Calculated properties

* Ga4Al2AsP5 (space group Cm): optB88-vdW (remark: doubtful: it includes the strain energy of another functional's geometry) mixing energy relative to Ga2AlP3 and Ga2AlAs3 in the Cmc21 structure 6.724 meV atom⁻¹